First-principles data

V$_{2}$Ru$_{3}$Ge in Cmmm by r2SCAN -> ΔE$_{hull}$ 32 meV/atom, cohesive energy of the solid 5.71 eV atom⁻¹, DOS at E$_{F}$ 0.47 per eV per atom, band-structure Sommerfeld coefficient γ$_{band}$ 6.60 mJ/(mol K²), density 9.85 g/cm³
ScNb$_{2}$Mn$_{3}$ in P4/mmm, pressure: 2 GPa by PBEsol+DMFT (remark: doubtful: the result may owe much to the strain of another method's geometry) -> γ$_{el}$ 29.154 mJ/(mol K²)